{"formula": "SnMgSb2", "sg": "P-4m2", "xc": "DFT (r2SCAN)", "net magnetic moment [μB/atom]": 0.00}
{"formula": "NaAgPb5", "sg": "P4/mmm", "xc": "r2SCAN+rVV10", "net magnetic moment [μB/atom]": 0.00}
{"formula": "K2NbO4H", "sg": "P2/c", "xc": "DFT (r2SCAN)", "net magnetic moment [μB/atom]": 0.00}
{"formula": "CaCeAs2O8", "sg": "I-4m2", "xc": "DFT (r2SCAN)", "net magnetic moment [μB/atom]": 0.00}